{"compound": "Bi3SbSeTe5", "space_group": "Pm, monoclinic", "method": "r²SCAN+D3(BJ)", "hole eff. mass (directional harmonic avg.) [mₑ]": 0.154, "median optical transition energy [eV]": 2.207, "excess enthalpy over a mechanical mixture of P2/m Sb4SeTe5 and P2/m Bi4SeTe5 [meV/atom]": 3.021}
{"compound": "sodium palladium oxide (Na2PdO2)", "space_group": "Immm, orthorhombic", "system": "point defect V_Pd", "method": "r²SCAN with HSE06 band edges", "remark": "further charges may be stable", "ε(0/-) − Ev [eV]": 0.96, "Ec − ε(0/-) [eV]": 2.15, "ε(-/2-) − Ev [eV]": 2.12, "Ec − ε(-/2-) [eV]": 0.99}
{"compound": "intermetallic Ca2Ir3ZnGa4", "space_group": "P-4m2, tetragonal", "method": "DFT (r2SCAN)", "remark": "metallic, and in good metals electrons carry most of the heat", "K/μ": 4.23, "P-wave velocity VP [km s⁻¹]": 4.04, "vt [km s⁻¹]": 1.71, "average sound velocity [km s⁻¹]": 1.93, "θ_Debye [K]": 219, "minimum phonon thermal conductivity [W/m·K]": 0.60}
{"compound": "Zr2SnC MAX phase", "space_group": "P63/mmc", "method": "DFT (r2SCAN)", "Zr 4d projected DOS at the Fermi level (states/eV per Zr atom)": 0.58, "Sn 5s projected DOS at the Fermi level (states/eV per Sn atom)": 0.021, "Sn 5p projected DOS at the Fermi level (states/eV per Sn atom)": 0.23, "C 2p projected DOS at the Fermi level (states/eV per C atom)": 0.061}
{"compound": "PbFI on TiNBr", "method": "r²SCAN+rVV10 with HSE06 band edges", "CBO (top layer relative to the bottom layer) [eV]": 1.200}
{"compound": "titanium platinum phosphide (TiPt5P)", "space_group": "P4/mmm, tetragonal", "method": "OFR2", "formation enthalpy [eV atom⁻¹]": -0.69}
{"compound": "Ca4Al2Si2O11", "space_group": "C2", "method": "r²SCAN shifted to the HSE06 gap", "lowest photon energy with direct absorption coefficient α_dir ≥ 1 μm⁻¹ [eV]": 7.05, "calculated onset–gap separation (E_onset − E_gap) [eV]": 0.48, "lowest photon energy with direct absorption coefficient α_dir ≥ 10 μm⁻¹ [eV]": 7.84, "direct optical absorption coefficient α at λ = 589 nm [per μm]": 0.00, "theoretical maximum power conversion efficiency of a 0.5 μm thick solar cell from direct absorption [%]": 0.0}
{"compound": "sodium gold bromide (NaAuBr4)", "space_group": "P21/c, monoclinic", "method": "r²SCAN+rVV10", "in-plane electron mass [mₑ]": 1.2, "density of states effective mass for electrons [mₑ]": 1.1, "effective conduction band density of states (300 K) [cm⁻³]": 3e+19, "energy separation between the two lowest conduction bands [eV]": 0.53, "effective mass (holes) [mₑ]": 2.6, "in-plane effective mass of holes [mₑ]": 2.2}
{"compound": "samarium gold arsenide (SmAuAs2)", "space_group": "Cmce, orthorhombic", "method": "DFT (r2SCAN)", "absorptive part of the interband relative permittivity at 0.5 eV": 13, "absorptive part of the interband relative permittivity at 0.75 eV": 11, "absorptive part of the interband relative permittivity at 1 eV": 13, "absorptive part of the interband relative permittivity at 1.25 eV": 18, "absorptive part of the interband relative permittivity at 1.5 eV": 22, "absorptive part of the interband relative permittivity at 2 eV": 20}
{"compound": "intermetallic ScMnNi4", "space_group": "F-43m, cubic", "method": "hybrid DFT (HSE06)", "D(E) averaged from about 0.2 eV below to about 0.2 eV above EF [states/eV per atom]": 0.382, "spin polarisation near the Fermi level [%]": -44.49, "largest atomic spin magnetic moment [μ_B]": 4.351}
{"compound": "BiSbS3", "space_group": "Pnma", "system": "random alloy", "method": "hybrid DFT (HSE06)", "calculated bandgap energy [eV]": 1.98}
{"compound": "C32H28Br2N8O2", "space_group": "P-1, triclinic", "method": "r²SCAN+rVV10 shifted to the HSE06 gap", "long-wavelength limit of the optical refractive index n∞": 1.79, "high-frequency dielectric constant": 3.19, "refractive index at 589 nm": 1.85, "long-wavelength birefringence": 0.314, "birefringence at 589 nm": 0.395, "Abbe number (νd)": 15}
{"compound": "mercury cadmium chloride (HgCd4Cl8)", "space_group": "C2/m, monoclinic", "method": "hybrid DFT (HSE06)", "calculated lowest direct bandgap [eV]": 3.37, "calculated band gap including spin-orbit coupling [eV]": 2.21, "calculated smallest direct gap including spin–orbit coupling (SOC) [eV]": 3.37}
{"compound": "alpha-quartz SiO2", "space_group": "P3221", "system": "vacancy of Si next to interstitial Li", "method": "hybrid DFT (HSE06)", "total spin moment for q = -2 [μ_B]": 1}
{"compound": "TiPd12Sb3", "space_group": "P4/mmm", "method": "DFT (r2SCAN)", "mean imaginary part of the interband dielectric function from 800 to 2500 nm": 39}
{"compound": "intermetallic Zr3Au2Al", "space_group": "Fd-3m, cubic", "method": "DFT (r2SCAN)", "absorptive part of the interband relative permittivity at 3 eV": 11, "absorptive part of the interband relative permittivity at 5 eV": 9.6}
{"compound": "titanium tantalum boride (Ti2TaB6)", "space_group": "P6/mmm, hexagonal", "method": "hybrid DFT (HSE06)", "calculated bandgap energy [eV]": 0.00}
{"compound": "TiFeSi2", "space_group": "Pbam", "method": "DFT (r2SCAN)", "⟨V_Bader⟩(Ti) [Å3]": 9.8, "⟨V_Bader⟩(Fe) [Å3]": 11.9, "⟨V_Bader⟩(Si) [Å3]": 14.8}
{"compound": "calcium yttrium titanium oxide (CaY3Ti4O12)", "space_group": "P1, triclinic", "method": "r²SCAN+U", "bandgap pressure coefficient αP [meV/GPa]": -19.4, "calculated bandgap volume deformation potential αV [eV]": 3.50, "d ln M/d ln V": 0.43, "bulk modulus −V(∂P/∂V) [GPa]": 181}
{"compound": "intermetallic YPdAl5", "space_group": "P4/mmm, tetragonal", "system": "-1% [100] uniaxial strain", "method": "DFT (PBEsol)", "volume [Å³ per atom]": 17.9}
{"compound": "AgTe3", "space_group": "R-3m", "method": "G0W0 from r²SCAN", "τe at 2 eV (G₀W₀) [fs]": 3.1, "electron IMFP at 2 eV (G0W0) [nm]": 1.9, "electron IMFP at 5 eV (G0W0) [nm]": 2.0, "G0W0 hole lifetime at 2 eV [fs]": 6.6, "hole IMFP at 2 eV (G0W0) [nm]": 5.7}
{"compound": "intermetallic TiNb4Mo", "space_group": "P-3m1, trigonal", "method": "DFT (r2SCAN)", "NN Nb–Nb separation [angstrom]": 2.72, "dNN(Ti–Mo) [angstrom]": 2.74}
{"compound": "rubidium sodium cobalt oxide (Rb2Na4Co2O5)", "space_group": "P42/mnm, tetragonal", "method": "r²SCAN+U shifted to the HSE06 gap", "lowest photon energy with direct absorption coefficient α_dir ≥ 1 μm⁻¹ [eV]": 3.60, "calculated onset–gap separation (E_onset − E_gap) [eV]": 0.38, "lowest photon energy with direct absorption coefficient α_dir ≥ 10 μm⁻¹ [eV]": 4.30, "direct optical absorption coefficient α at λ = 589 nm [per μm]": 0.00, "theoretical maximum power conversion efficiency of a 0.5 μm thick solar cell from direct absorption [%]": 1.0}
{"compound": "silver tantalum sulfide (Ag3TaS4)", "space_group": "P-43m, cubic", "method": "DFT (r2SCAN)", "modulus of rigidity [GPa]": 8, "Young's modulus [GPa]": 24}
{"compound": "magnesium tantalum vanadium oxide (Mg2TaVO6)", "space_group": "R3, rhombohedral", "system": "temperature: 300 K", "method": "r²SCAN+U", "50% quantile of the κL-weighted phonon frequency distribution [cm^-1]": 63, "90% quantile of the κL-weighted phonon frequency distribution [cm^-1]": 136}
{"compound": "intermetallic ScNbIr2Bi2", "space_group": "Pmn21, orthorhombic", "system": "temperature: 300 K", "method": "DFT (r2SCAN)", "lattice thermal conductivity (kL) [W/m·K]": 8.7, "lattice thermal conductivity κ_pure of isotopically pure material [W/m·K]": 8.7, "polycrystalline lattice thermal conductivity (100 nm grain size) [W/m·K]": 4.7, "lattice thermal diffusivity [mm²/s]": 4.7, "volumetric heat capacity at constant volume [MJ/(m³ K)]": 1.83, "heat-capacity-weighted anharmonic phonon linewidth as a percentage of frequency": 0.56}
{"compound": "intermetallic BaMg3Pd2", "space_group": "Cmcm, orthorhombic", "method": "DFT (r2SCAN)", "Re εr at 633 nm wavelength": -10, "imaginary part of the relative permittivity at 633 nm": 9.1}
{"compound": "Rb2NaCrF6", "space_group": "Fm-3m", "method": "r²SCAN+U", "Curie–Weiss temperature [K]": -1.1}
{"compound": "C12H30N2O7", "space_group": "R3, rhombohedral", "method": "r²SCAN+rVV10", "dNN(H–O) [angstrom]": 0.98, "dNN(C–H) [angstrom]": 1.09, "dNN(O–N) [angstrom]": 1.39, "dNN(C–N) [angstrom]": 1.46}
{"compound": "lanthanum yttrium gallium nitride (La2YGaN)", "space_group": "P4/mmm, tetragonal", "method": "DFT (r2SCAN)", "La 5d orbital occupancy per atom": 1.9, "EF-referenced center of mass of the occupied La 5d partial DOS [eV]": -1.89, "La 4f orbital occupancy per atom": 0.2, "EF-referenced center of mass of the occupied La 4f partial DOS [eV]": -2.09, "Y 4d orbital occupancy per atom": 1.7, "EF-referenced center of mass of the occupied Y 4d partial DOS [eV]": -1.85}
{"compound": "Cu2MgSiSe4", "space_group": "Pmn21, orthorhombic", "system": "point defect Li_Mg", "method": "hybrid DFT (HSE06)", "ε(0/-) − Ev [eV]": 0.11, "Ec − ε(0/-) [eV]": 2.07}
{"compound": "intermetallic Ti5In4", "space_group": "I4/mmm, tetragonal", "method": "DFT (r2SCAN)", "D(E) averaged from about 0.2 eV below to about 0.2 eV above EF [states/eV per atom]": 0.645}